r2SCAN+SOC gives Mg$_{2}$Cu$_{2}$Sr$_{3}$P$_{4}$ (P$\bar{3}$m1, trigonal) an atomic volume of 21.8 Å3/atom.
r2SCAN with HSE06 band edges gives substitutional Mg on the Na site in NASICON-type NaHf$_{2}$As$_{3}$O$_{12}$ a transition level ε(+/-) measured from the VBM of 4.22 eV and a transition level ε(+/-) measured down from the CBM of 1.97 eV.
r2SCAN meta-GGA predicts that Ni$_{7}$Ge$_{2}$Si (I4/mmm, tetragonal) has a ΔH$_{f}$ of -0.25 eV atom⁻¹.
r2SCAN + spin-orbit coupling predicts that PtCo$_{2}$Fe (I$\bar{4}$m2, tetragonal) has a μ₀M_spin of 1.67 T.
r2SCAN+rVV10 gives C12H18AgN5O3S (Pmn21) an electron effective mass along the a axis of 3.3 mₑ and a conduction-band effective mass along c of 4.4 mₑ.
r2SCAN with HSE06 band edges gives an Y vacancy in Sc$_{3}$YO$_{6}$ (Ia$\bar{3}$, cubic) (under the most favorable growth conditions for the defect) an E$_{form}$ at the VBM (q = +2) of 4.25 eV, an E$_{form}$ at the VBM (q = +1) of 5.15 eV, an E$_{form}$ at the VBM (q = 0) of 6.28 eV, an E$_{form}$ at the VBM (q = -2) of 8.62 eV and an E$_{form}$ at the VBM (q = -3) of 10.37 eV.
r2SCAN+rVV10 predicts that Y6PtAs2Te3 (C2/m) has a volume-normalized absorption cross section of a small nanosphere in water (400–700 nm) of 9.8 μm²/μm³ and a volume-normalized absorption cross section of a small nanosphere in water (700–1350 nm) of 14 μm²/μm³.
r2SCAN meta-GGA predicts that Bi$_{3}$ZnHf$_{5}$ (P6$_{3}$/mcm, hexagonal) has a mean Hf Bader volume of 17.2 Å3, a mean Zn Bader volume of 19.5 Å3 and a mean Bi Bader volume of 29.3 Å3.
r2SCAN meta-GGA predicts that Zn (C2/m, monoclinic) has a shear modulus G of 39.9 GPa, an E of 102 GPa, a Poisson's ratio of 0.28, a mass density of 7.52 g/cm3, a bulk modulus B of 69.7 GPa and a universal elastic anisotropy index of 2.2. Experiment gives Zn (P63/mmc) a shear modulus of 42 GPa (polycrystal, 293 K), a Poisson's ratio of 0.25 (rolled) and a density of 7130 kg/m³, or 7.13 g/cm³ (293 K). Experiment gives Zn (hcp, P63/mmc) a Young's modulus of 100 GPa and a bulk modulus of 72 GPa.
r2SCAN meta-GGA gives Cu$_{4}$Ba$_{3}$Si$_{2}$ (C2/m, monoclinic) an elastic constant C$_{46}$ of 2.7 GPa.
HSE06 hybrid DFT gives substitutional W on the Nb site in ferroelectric NbLiO$_{3}$ a transition level ε(+/0) measured from the VBM of 4.17 eV and a donor ionization energy (+/0) of 0.95 eV.
HSE06 hybrid DFT gives PbBi6S10 (R-3m) a calculated smallest direct band-gap energy E$_{g}$,dir of 1.22 eV, a calculated SOC-corrected band gap of 0.58 eV and a calculated spin-orbit-corrected direct band-gap energy of 0.58 eV.
r2SCAN meta-GGA gives Al$_{3}$ScN$_{4}$ (R3m, rhombohedral) (biaxial ε$_{∥}$ = +0.75%, (0001) plane) an atomic volume of 11.5 Å3/atom.
r2SCAN meta-GGA predicts that Al$_{2}$AuRu (P4/mmm, tetragonal) has a CIELAB lightness L* of 75, a colour parameter a* of 3, a b* value of 13 and a C*$_{ab}$ of 14.
r2SCAN meta-GGA predicts that Ag$_{6}$Mg$_{2}$Sc (C2/c, monoclinic) has a plasma energy ħω_p of 3.79 eV, an rms band velocity at the Fermi level of 4.94 ×10⁵ m/s, an interconnect figure of merit ρλ of 18.4 ×10⁻¹⁶ Ω m², a minimum plasma energy ħω_p of 3.63 eV, a maximum plasma frequency of 4.01 eV and a ρλ product along the best axis of 16.9 ×10⁻¹⁶ Ω m².
DFT-LDA predicts that C$_{4}$H$_{10}$Br$_{2}$CuN$_{10}$ (P$\bar{1}$, triclinic) has a calculated E$_{gap}$ of 0.47 eV.
r2SCAN meta-GGA predicts that Cs$_{3}$TeO$_{4}$H (P$\bar{4}$3m, cubic) has an atomic volume of 27.1 Å3/atom.
r2SCAN meta-GGA gives a-Si–C–N–H (29 at.% Si, 14 at.% C, 27 at.% N and 30 at.% H, density 2.212 g/cm³) (remark: a learned potential made the glass) a DC dielectric constant of 6.520.
HSE06 hybrid DFT gives C on O's site next to Ti on Zr's site in monoclinic ZrO2 (P21/c) (remark: the host may rearrange around C_O–Ti_Zr(+6); C_O–Ti_Zr(+6) may not be converged; shallow levels aren't counted) a maximum stable charge of 6 e.
r2SCAN meta-GGA gives the (11$\bar{2}$0) Zn$_{15}$Nd$_{2}$Ge$_{2}$ surface (R$\bar{3}$m, rhombohedral) a N$_{2}$ adsorption energy ΔE$_{ads}$ in the molecular state from r2SCAN of -0.39 eV.
r2SCAN meta-GGA gives the (100) W$_{2}$InNaO$_{8}$ surface (P2/c, monoclinic) (half a plane of Na termination above O, from the bulk band edges) a valence band maximum below the vacuum level of 4.86 eV.
r2SCAN+rVV10 with HSE06 band edges predicts that an AuSn(10$\bar{1}$0) contact to BaPdS$_{2}$(110) (remark: this method failed a lab check: a barrier's change between two metals on one substrate) has a Schottky barrier to the conduction band of 0.22 eV and a Schottky barrier to the valence band of 0.99 eV.
r2SCAN with HSE06 band edges predicts that substitutional P on the Si site in triclinic CaSi$_{2}$O$_{5}$ (Wyckoff 2i, x = 0.37, y = 0.3, z = 0.93, growth conditions giving the defect its lowest formation energy) has a defect formation energy E^f for a mid-gap Fermi level of 0.86 eV.
HSE06 + spin-orbit coupling predicts that electrons in Ca3AsN (Pm-3m) has a S (300 K, doping 1e+18 cm⁻³) of -432 μV/K, a S (300 K, doping 1e+19 cm⁻³) of -239 μV/K, a S (300 K, doping 1e+20 cm⁻³) of -82 μV/K and a S (300 K, doping 1e+21 cm⁻³) of -17 μV/K.